Computed values

We ran r²SCAN+rVV10 on LiAcOI<sub>2</sub> [No. 129] and found that its effective mass of conduction electrons within the a–b plane is 0.40 m₀.
We ran r²SCAN+rVV10 on NpHI<sub>6</sub> [No. 12] and found that its effective mass of electrons in the [101] direction is 1.8 m₀, its effective mass of electrons along the crystallographic b axis is 6.0 m₀ and its effective mass of electrons in the [10−1] direction is 19 m₀.
We ran DFT-r2SCAN on MgGaAlO4 [Imma] and found that its conduction-band effective mass along a is 0.32 m₀, its c-axis electron effective mass is 0.36 m₀ and its effective mass of electrons along the crystallographic b axis is 0.39 m₀.
We ran r²SCAN+rVV10 on La7TcCl12 [R-3] and found that its effective mass of conduction electrons within the a–b plane is 9.2 m₀ and its c-axis electron effective mass is 0.30 m₀.